DFT results

When Ca2MgSn2 in P4/mbm is calculated with r2SCAN meta-GGA, the elastic stiffness C11 is 74.3 GPa, the elastic stiffness C12 is 31.4 GPa, the elastic stiffness C13 is 23.0 GPa, the elastic stiffness C33 is 81.5 GPa, the elastic stiffness C44 is 29.7 GPa and the elastic stiffness C66 is 41.7 GPa.
We ran r2SCAN+rVV10 on hexagonal CdS(10-10)/tetragonal Ga2Te5(100) and found that its interface separation energy is 0.34 J/m², its shortest nearest-neighbor distance across the interface is 2.92 Å and its dipole-induced potential shift at the interface is 0.46 eV.
When a hole trapped by its own lattice distortion in Rb2Cd(SeO3)2 in R-3m is calculated with r2SCAN meta-GGA, the energy gain upon self-trapping is 0.88 eV, the height of the level above the top of the valence band is 2.05 eV, the lattice deformation energy is 1.17 eV and the hopping activation energy Ea is 0.37 eV.
We ran r2SCAN+rVV10 on ZrSe2S in P21/m and found that its absolute value of the nuclear quadrupole coupling constant of sulfur is 34.7 MHz and its maximum sulfur nuclear quadrupole resonance (NQR) frequency is 17.4 MHz.
When La2ZnNiO6 in C2/m is calculated with r2SCAN+U, the avg. Bader vol. (La) is 17.1 Å3, the avg. Bader vol. (Zn) is 7.6 Å3, the avg. Bader vol. (Ni) is 6.5 Å3 and the avg. Bader vol. (O) is 11.1 Å3.
When a Cl atom occupying an O lattice site in Mg2HfO4 in C2/m (4i Wyckoff site with reduced coordinates (0.45, 0, 0.21)) is calculated with r2SCAN with HSE06 band edges (remark: further charges may be stable), the ε(+/0) − Ev is 4.68 eV and the Ec − ε(+/0) is 0.80 eV.
When interstitial H in MgZrAs2 in I41/amd is calculated with r2SCAN meta-GGA, the binding energy of a single interstitial H atom is -0.93 eV, the ΔV on adding one H atom is 2.1 Å3 and the total magnetic moment of the cell with one extra H atom relative to the pristine cell is 0.00 μB.
When Sc8Ru2In in Imm2 is calculated with r2SCAN meta-GGA, the elastic stiffness C11 is 117 GPa, the elastic stiffness C12 is 52.7 GPa, the elastic stiffness C13 is 63.7 GPa, the elastic stiffness C22 is 135 GPa, the elastic stiffness C23 is 60.5 GPa and the elastic stiffness C33 is 127 GPa.